Y₃C₄Br₂ [C2/m] by r2SCAN+rVV10 -> unit cell volume 340.2 Å³, number of formula units Z 2
MgCo₂Pb intermetallic [P4/mmm] by DFT (r2SCAN) -> unit cell volume (4 atoms) 58.75 Å³, volume per atom 14.69 Å³
TiMnPtTl intermetallic [F4̄3m] by DFT (r2SCAN) (remark: doubtful) -> unit cell volume 272.6 Å³, number of formula units Z 4, volume per atom 17.04 Å³
Ba5Se3STe [Imm2] by DFT (r2SCAN) -> unit cell volume 748.3 Å³, number of formula units Z 2
PrAuSn intermetallic [P6₃/mmc] by DFT (PBE) -> unit cell volume (Z = 2) 156.4 Å³
Sn₄Au₄La₂SrBa [C2/m] by DFT (PBEsol) -> unit cell volume 651.2 Å³, number of formula units Z 2
bismuth indium oxide (Bi₃InO₆) [R3̄] by DFT (r2SCAN) -> unit cell volume (hexagonal axes) 993.0 Å³, number of formula units Z 6, volume per atom 16.55 Å³
ScSF [P4/nmm] by rev-vdW-DF2 -> unit cell volume (Z = 2) 82.01 Å³, volume per atom 13.67 Å³